First-principles data

According to rev-vdW-DF2, a (100) slab of SnSi₂Ge₃ [Pmn2₁] (H-terminated 4.1 Å slab) (remark: doubtful: it includes the strain energy of another functional's geometry) has a surface energy relative to the bulk and H2 molecules of 0.380 J/m². According to GGA-PBE, a (110) slab of alpha-germanium (H-terminated 6.1 Å slab) has a surface energy relative to the bulk and H2 molecules of 0.324 J/m².